Calculated properties

tetragonal Ga2PN in P4/mmm, no. 123, +1.2% (001) biaxial strain
functional: r²SCAN
calculated band gap Eg: 0.00 eV

monoclinic Lu3ScC2F4 in Cm, no. 8
functional: GGA-PBEsol
calculated band gap Eg: 0.92 eV

tetragonal CaLa2AlO (calcium lanthanum aluminum oxide) in P4/mmm, no. 123
functional: r²SCAN
calculated band gap Eg: 0.00 eV

monoclinic trimagnesium diantimonide (Mg3Sb2) in C2/m, no. 12
functional: HSE
calculated band gap Eg: 0.85 eV
measured: Mg3Sb2 (α, P-3m1): band gap 0.82 eV (298 K)

orthorhombic KZnAl2P3 (potassium zinc aluminum phosphide) in Ama2, no. 40
functional: HSE
calculated band gap Eg: 1.14 eV

orthorhombic SnP4O12 in Pbcn, no. 60
functional: HSE
calculated band gap Eg: 5.69 eV

trigonal CdPbSeTe in P3m1, no. 156
functional: HSE
calculated band gap Eg: 1.42 eV

VMnAl2 in F-43m
functional: HSE
calculated band gap Eg: 0.00 eV

tetragonal TiSn2O6 (titanium tin oxide) in P4_2/mnm, no. 136
functional: r2SCAN+U
calculated band gap Eg: 2.44 eV

hexagonal ZrPdGa intermetallic in P6_3/mmc, no. 194
functional: r²SCAN
calculated band gap Eg: 0.00 eV

delafossite copper indium oxide in R-3m, no. 166
functional: r2SCANh
calculated band gap Eg: 1.48 eV

cubic CsNaTa2O6 (cesium sodium tantalum oxide) in Fm-3m, no. 225
functional: r2SCANh
calculated band gap Eg: 3.29 eV

rhombohedral HgAsP in R3m, no. 160, (11-20) surface, 20.3 Å thin film
functional: HSE
remark: doubtful: the cells may differ in a second way, such as a distortion that only some of them made, so their differences needn't come from the stated change
calculated band gap Eg: 0.00 eV

tetragonal cerium(IV) orthosilicate (CeSiO4) in I4_1/amd, no. 141
functional: HSE
calculated band gap Eg: 3.19 eV

Sc3Mg4In in Immm
functional: r²SCAN
calculated band gap Eg: 0.00 eV

KScCl2F2 in P4/mmm
functional: HSE
calculated band gap Eg: 6.10 eV

tetragonal Nb7Mo intermetallic in P4/mmm, no. 123, +1.5% biaxial strain in (110), no Poisson relaxation
functional: HSE
calculated band gap Eg: 0.00 eV

ZrTiSe4 in P2/m, +3% biaxial strain in the (100) plane
functional: HSE06+D3(BJ)
remark: doubtful
calculated band gap Eg: 0.25 eV

Ce3Sb2N2 in C2/m
functional: HSE
calculated band gap Eg: 0.31 eV

monoclinic Ag2ZnSiO4 in Pc, no. 7
functional: TASK
calculated band gap Eg: 1.89 eV

tetragonal Nb4MoGe3 (niobium molybdenum germanide) in I4/mcm, no. 140, (101) surface, 6.8 Å thin film
functional: HSE
calculated band gap Eg: 0.00 eV

Cs2InBr5 in I4mm
functional: r2SCAN+rVV10
calculated band gap Eg: 2.98 eV

triclinic C8H10FeO4 in P-1, no. 2
functional: r2SCAN+rVV10
calculated band gap Eg: 0.66 eV

tetragonal MnFe8 intermetallic in I4/mmm, no. 139, (110) surface, 11.8 Å thin film
functional: PBEsol+DMFT
calculated band gap Eg: 0.00 eV